Formula & Space group & System & Method & Remark & Result \\
\hline
Y4N2S3 & Pnnm & Y vacancy, site 4g at 0.28 0.16 0, in the growth that favours it most & r²SCAN with HSE06 band edges & - & defect formation enthalpy with the Fermi energy at midgap 3.93 eV \\
LaIr2GaSi & P4/nmm & (112) surface, ending in Si over Ir & r2SCAN & - & work function Φ 3.85 eV \\
Hg2Ge2AsP3 & C2 & holes & HSE06 + SOC & - & (PF/τ)_max (300 K) 7.4 ×10¹⁰ W/(m K² s); (PF/τ)_max (600 K) 27 ×10¹⁰ W/(m K² s); (PF/τ)_max (900 K) 52 ×10¹⁰ W/(m K² s) \\
Mg(OH)$_{2}$/SbI$_{3}$ van der Waals heterostructure & - & - & r²SCAN+rVV10 & - & binding energy per unit area 10.9 meV/Å^2; interlayer distance 2.53 Å; interfacial dipole step ΔV -0.136 eV \\
Ag$_{2}$HfS$_{3}$ & #64 & - & r2SCAN & - & K/μ 3.45; longitudinal elastic wave velocity (v$_{l}$) 4.00 km/s; shear-wave speed c$_{s}$ 1.83 km/s; mean sound speed 2.06 km/s; Debye characteristic temperature 225 K; minimum phonon thermal conductivity 0.57 W/(m·K) \\
ZrAl31Bi16Sb16 & C2 & - & r²SCAN+rVV10 & - & theoretical density 5.26 g/cm3; energy above the convex hull of competing phases 67 meV/atom; cohesion energy 3.33 eV/atom \\
CaSc2HfO6 & R3 & - & r2SCAN & - & stiffness coefficient c$_{15}$ 8.5 GPa \\
Cs2NaSmF6 & Fm-3m & - & HSE06 & 4f levels left out & calculated smallest direct band-gap energy E$_{g}$,dir 9.10 eV \\
Pb2(BO3)Br & P321 & Pm on Pb's site & r²SCAN with HSE06 band edges & - & full width at half maximum of the emission band at 300 K for hole capture at charge 0 0.68 eV \\
Ni$_{2}$NbBO$_{6}$ & #62 & - & HSE06 & - & calculated smallest direct band-gap energy E$_{g}$,dir 4.51 eV; theoretical density 5.41 g/cm3; energy above the convex hull of competing phases -17 meV/atom \\
Li$_{5}$NiCl$_{8}$ & #65 & - & r²SCAN+U & - & effective mass of electrons along the crystallographic a axis 2.5 mₑ; electron mass parallel to the c-axis 2.6 mₑ; electron effective mass m$_{e}$* along the b direction 18 mₑ \\
Mn$_{2}$FeIr & #119 & - & r2SCAN & - & volume-normalized absorption cross section of a small nanosphere in water (400–700 nm) 10 μm²/μm³; volume-normalized absorption cross section of a small nanosphere in water (700–1350 nm) 2.9 μm²/μm³ \\